Calculated properties

r²SCAN+rVV10 predicts that Ag2As2Cs3Na [Pm, monoclinic] has an energy above hull (E_hull) of 51 meV per atom, a cohesive energy per atom of 2.43 eV/atom and a ρ_calc of 4.86 g/cm3.
r2SCAN predicts that GdKO2 [R-3m, rhombohedral] has an energy above hull (E_hull) of 0.0 meV per atom, a cohesive energy per atom of 5.56 eV/atom and a ρ_calc of 5.70 g/cm3. Experimentally, GdKO2 (R-3m) has a density of 5.65 g/cm³ (α-NaFeO2 type, powder, directly measured, not X-ray density).
r²SCAN+rVV10 predicts that Br6CaTh [C2/m, monoclinic] has an energy above hull (E_hull) of 53 meV per atom, a cohesive energy per atom of 4.23 eV/atom, a ρ_calc of 4.42 g/cm3 and a heat of formation with spin-orbit effects included of -2.042 eV/atom.
r2SCAN gives AmNa8O18Si6 [R-3m, rhombohedral] an energy above hull (E_hull) of 14 meV per atom, a cohesive energy per atom of 5.41 eV/atom, a ρ_calc of 3.53 g/cm3 and a heat of formation with spin-orbit effects included of -2.695 eV/atom.
r2SCAN gives MgCdPu2O8 [Cmmm] an energy above hull (E_hull) of 13 meV per atom, a cohesive energy per atom of 5.15 eV/atom, a ρ_calc of 7.96 g/cm3 and a heat of formation with spin-orbit effects included of -2.566 eV/atom.
r²SCAN+rVV10 predicts that CuRb2S4V [Fddd, orthorhombic] has an energy above hull (E_hull) of 0.0 meV per atom, a cohesive energy per atom of 4.09 eV/atom and a ρ_calc of 3.32 g/cm3.
r²SCAN+U gives CoF6Tc [R-3, rhombohedral] an energy above hull (E_hull) of 0.0 meV per atom and a ρ_calc of 4.29 g/cm3.
r²SCAN+rVV10 predicts that Cl4CsPbRb [I4mm, tetragonal] has an energy above hull (E_hull) of 57 meV per atom, a cohesive energy per atom of 3.33 eV/atom, a ρ_calc of 3.59 g/cm3 and a heat of formation with spin-orbit effects included of -1.869 eV/atom.
r2SCAN predicts that Nd4Ge3S12 [R3c] (remark: 4f levels left out) has an energy above hull (E_hull) of 0.0 meV per atom and a ρ_calc of 4.49 g/cm3. In experiments on it, the density is 4.606 g/cm³ (trigonal, X-ray density).
r2SCAN predicts that Ba2IrKO4 [I4/mmm, tetragonal] has an energy above hull (E_hull) of 18 meV per atom, a cohesive energy per atom of 4.96 eV/atom, a ρ_calc of 6.64 g/cm3 and a heat of formation with spin-orbit effects included of -2.043 eV/atom.
r²SCAN+rVV10 gives Ga2MnSTe3 [P1, triclinic] an energy above hull (E_hull) of 51 meV per atom, a cohesive energy per atom of 3.41 eV/atom, a ρ_calc of 5.05 g/cm3 and a heat of formation with spin-orbit effects included of -0.531 eV/atom.
r2SCAN gives Al4La17N33Si9 [F-43m, cubic] an energy above hull (E_hull) of 3 meV per atom, a cohesive energy per atom of 6.05 eV/atom and a ρ_calc of 5.79 g/cm3.
r²SCAN+rVV10 predicts that Au6Cs3S5Tl [P31m, trigonal] has an energy above hull (E_hull) of 19 meV per atom, a cohesive energy per atom of 3.48 eV/atom, a ρ_calc of 6.88 g/cm3 and a heat of formation with spin-orbit effects included of -0.590 eV/atom.
r²SCAN+rVV10 gives C10H8Cl2O3 [Cc, monoclinic] an energy above hull (E_hull) of 261 meV per atom, a cohesive energy per atom of 4.95 eV/atom and a ρ_calc of 1.69 g/cm3.
r²SCAN+rVV10 gives BeCl6K2Sn [R3, rhombohedral] an energy above hull (E_hull) of 84 meV per atom, a cohesive energy per atom of 3.47 eV/atom, a ρ_calc of 2.25 g/cm3 and a heat of formation with spin-orbit effects included of -1.758 eV/atom.
r²SCAN+rVV10 gives C14H28Co3N6O20P4 [P-1, triclinic] an energy above hull (E_hull) of 176 meV per atom, a cohesive energy per atom of 4.67 eV/atom and a ρ_calc of 2.21 g/cm3.
r2SCAN gives ClLi6O5P [F-43m, cubic] an energy above hull (E_hull) of 5 meV per atom, a cohesive energy per atom of 4.54 eV/atom and a ρ_calc of 2.26 g/cm3.
r²SCAN+U predicts that Ca2NbVO6 [P-1] has an energy above hull (E_hull) of 17 meV per atom and a ρ_calc of 4.54 g/cm3.
r²SCAN+rVV10 gives Cs3NpRb2S6 [C2/m, monoclinic] an energy above hull (E_hull) of 123 meV per atom, a cohesive energy per atom of 3.60 eV/atom, a ρ_calc of 4.10 g/cm3 and a heat of formation with spin-orbit effects included of -1.345 eV/atom.
r²SCAN+rVV10 predicts that MgNpSe4Tl2 [P2/m, monoclinic] has an energy above hull (E_hull) of 19 meV per atom, a cohesive energy per atom of 3.93 eV/atom, a ρ_calc of 7.46 g/cm3 and a heat of formation with spin-orbit effects included of -1.112 eV/atom.
r²SCAN+rVV10 predicts that Se4Tl3V [I-43m, cubic] has an energy above hull (E_hull) of 0.0 meV per atom, a cohesive energy per atom of 3.48 eV/atom, a ρ_calc of 7.05 g/cm3 and a heat of formation with spin-orbit effects included of -0.581 eV/atom.
r2SCAN predicts that Ba3CrPu2O9 [P-3m1] has an energy above hull (E_hull) of 27 meV per atom, a cohesive energy per atom of 5.88 eV/atom, a ρ_calc of 8.03 g/cm3 and a heat of formation with spin-orbit effects included of -3.142 eV/atom.
r2SCAN predicts that CaF6Te [C2/m, monoclinic] has an energy above hull (E_hull) of 104 meV per atom, a cohesive energy per atom of 4.09 eV/atom, a ρ_calc of 3.00 g/cm3 and a heat of formation with spin-orbit effects included of -2.871 eV/atom.
r2SCAN gives K3La2O6Y [C2/m, monoclinic] an energy above hull (E_hull) of 9 meV per atom, a cohesive energy per atom of 5.54 eV/atom and a ρ_calc of 4.53 g/cm3.